Simulation summary

monoclinic Ba8IrO2 [C2/m], (110) surface, outermost layer Ba, subsurface Ba and O / r²SCAN+rVV10 / direction-averaged surface stress (tensile positive): 0.0 N/m
Cu5As2 [Ibam], (110) surface, ending in Cu over As / DFT-r2SCAN / direction-averaged surface stress (tensile positive): 2.9 N/m
face-centered cubic metallic lead, (110) surface, outermost layer Pb, subsurface Pb / DFT-r2SCAN / direction-averaged surface stress (tensile positive): 0.0 N/m
Ca4InO5 [I4/m], (100) surface, ending in half a plane of InO over CaO / DFT-r2SCAN / direction-averaged surface stress (tensile positive): 1.3 N/m